At the r2SCAN level, Ti<sub>8</sub>AlC<sub>4</sub> (space group I4/m) shows an energy above the hull (EAH) of 34 meV/atom, a crystal binding energy relative to isolated atoms of 6.25 eV/atom, a D(E<sub>F</sub>) of 0.59 per eV per atom, a γ<sub>band</sub> of 18.1 mJ/(mol K²) and a volumetric mass density of 4.36 g/cc.
According to r2SCAN, BeCdSeTe (space group I2<sub>1</sub>2<sub>1</sub>2<sub>1</sub>) has a lowest optical-branch frequency at the BZ center (negative for an imaginary mode) of 52.72 cm-1, a directionally averaged linear coefficient of thermal expansion (CTE) at 300 K of 7.652 ×10⁻⁶ K⁻¹, a mode-averaged Grüneisen parameter at T = 300 K of 0.854, a C<sub>p</sub> at 300 K of 90.64 J/(mol K) and a S(298.15 K) of 139.20 J/(mol K).
According to r2SCAN, Ca<sub>2</sub>AgGe<sub>3</sub> (space group Fddd) has an energy above the hull (EAH) of 2 meV/atom, a crystal binding energy relative to isolated atoms of 3.66 eV/atom, a D(E<sub>F</sub>) of 0.19 per eV per atom, a γ<sub>band</sub> of 2.70 mJ/(mol K²) and a volumetric mass density of 4.95 g/cc.
At the r2SCAN+rVV10 level, In<sub>3</sub>GaBi<sub>4</sub> (space group P-43m) shows an energy above the hull (EAH) of 85 meV/atom, a crystal binding energy relative to isolated atoms of 2.59 eV/atom, a D(E<sub>F</sub>) of 0.55 per eV per atom, a γ<sub>band</sub> of 10.48 mJ/(mol K²), a volumetric mass density of 8.02 g/cc and an energy of formation including the spin-orbit interaction of 0.055 eV/atom.